Q: What does DFT (r2SCAN) give for CaCuTeF in P4/nmm?
A: The averaged Ca self-IFC is 78 N/m, the averaged Cu self-IFC is 39 N/m, the averaged Te self-IFC is 108 N/m and the averaged F self-IFC is 70 N/m.